Calculated properties

When melt-quenched amorphous (SiO2)0.726(B2O3)0.274 is calculated with r2SCAN+rVV10 (remark: a learned potential made the glass; the cells have voids), the harmonic phonon specific heat at 500 K is 1.05 J g⁻¹ K⁻¹ and the harmonic phonon specific heat at 600 K is 1.14 J g⁻¹ K⁻¹.
When Pbcm PbO(100) on P63/mmc MoS2(0001) is calculated with r2SCAN+rVV10, the work of separation is 0.353 J/m^2, the shortest distance across the interface is 3.61 Å and the interface dipole Δ is -0.337 eV.